Calculations on fluorite-type nickel disilicide ((001) plane strained biaxially by -1.5%) with SevenNet-l3i5 (machine-learned potential) yield a lowest optical phonon frequency at Γ (imaginary shown as negative) of 250.3 cm⁻¹. Calculations on Zr$_{3}$C$_{2}$ in P$\bar{3}$m1 with rev-vdW-DF2 yield a lowest optical phonon frequency at Γ (imaginary shown as negative) of 122.7 cm⁻¹. With DFT-PBEsol, we obtain for alpha-Sr2VO4 in I4/mmm a lowest optical phonon frequency at Γ (imaginary shown as negative) of 123.7 cm⁻¹. With DFT-r2SCAN, we obtain for BeCdGeS3O in P1 (+2% biaxial strain in the (010) plane) a lowest optical phonon frequency at Γ (imaginary shown as negative) of 82.81 cm⁻¹, a direction-averaged optical dielectric constant of 5.128 and a polarization-averaged long-wavelength refractive index of 2.264. Calculations on ThCdNAs in R$\bar{3}$m (under uniaxial strain of -0.75% in the [11$\bar{2}$0] direction) with DFT-PBEsol yield a lowest optical phonon frequency at Γ (imaginary shown as negative) of 62.20 cm⁻¹. Calculations on Sc$_{3}$C$_{2}$ in P$\bar{3}$m1 (at 10 gigapascals) with DFT-HSE06 yield a lowest optical phonon frequency at Γ (imaginary shown as negative) of 195.5 cm⁻¹. With DFT-PBEsol, we obtain for Sr2GeO4 in Ama2 (-3% biaxial strain in the (010) plane) a lowest optical phonon frequency at Γ (imaginary shown as negative) of 80.51 cm⁻¹, a direction-averaged optical dielectric constant of 3.467 and a polarization-averaged long-wavelength refractive index of 1.862. Calculations on Be$_{2}$CdZn$_{2}$S$_{5}$ in R3m with DFT-HSE06 yield a lowest optical phonon frequency at Γ (imaginary shown as negative) of 44.25 cm⁻¹. Calculations on CdZnIn$_{4}$O$_{8}$ in R3m with PET-MAD-S 1.6 (machine-learned potential) yield a lowest optical phonon frequency at Γ (imaginary shown as negative) of 78.85 cm⁻¹, a directionally averaged lattice thermal conductivity κ$_{L}$ at room temperature of 7.045 W/m·K, a κ$_{lat}$ ⊥ c at room temperature of 7.186 W/m·K, a c-axis lattice thermal conductivity at room temperature of 6.763 W/m·K and an average lattice thermal conductivity of the isotopically pure crystal at room temperature of 7.086 W/m·K. Calculations on Mo$_{2}$W$_{3}$N$_{5}$ in P$\bar{6}$m2 with DFT-PBEsol yield a lowest optical phonon frequency at Γ (imaginary shown as negative) of 50.16 cm⁻¹. With MACE-MPA-0 (machine-learned potential), we obtain for W$_{4}$NiGaC$_{2}$ in P$\bar{6}$m2 a lowest optical phonon frequency at Γ (imaginary shown as negative) of 48.48 cm⁻¹. Calculations on ScLuO$_{3}$ in P$\bar{6}$m2 with SevenNet-l3i5 (machine-learned potential) yield a lowest optical phonon frequency at Γ (imaginary shown as negative) of 135.5 cm⁻¹. With DFT-HSE06, we obtain for RbIn$_{4}$ in I4/mmm a lowest optical phonon frequency at Γ (imaginary shown as negative) of 41.55 cm⁻¹. With PET-MAD-S 1.6 (machine-learned potential), we obtain for HfNbWC$_{3}$ in P3m1 a lowest optical phonon frequency at Γ (imaginary shown as negative) of 92.94 cm⁻¹. With DFT-r2SCAN, we obtain for PtNi5 in P4/mmm (on the lattice of CoNi5) a lowest optical phonon frequency at Γ (imaginary shown as negative) of 89.95 cm⁻¹. Calculations on Ge$_{4}$PbC$_{3}$ in P3m1 with DFT-PBEsol yield a lowest optical phonon frequency at Γ (imaginary shown as negative) of 50.47 cm⁻¹.